Computed values

At the r2SCAN level, monoclinic AgRuS2O8(001) [C2/m] (half a layer of Ag termination above O) shows an outer atoms move out from slab middle (Ag) of -0.23 Å.
At the r2SCAN level, tetragonal Pd5MgAs(112) [P4/mmm] (2 Pd termination above MgPdAs) shows an outer atoms move out from slab middle (Pd) of -0.07 Å.